Simulation summary

When Pt₂Mn (Immm) is calculated with MACE-MPA-0 (machine-learned potential) (remark: not the ground state), the volume of the unit cell (6 atoms) is 90.71 Å³.

We ran PBE+D3(BJ) on HgTe (P3221) and found that its unit cell volume is 180.9 Å³ and its number of atoms in the cell is 6.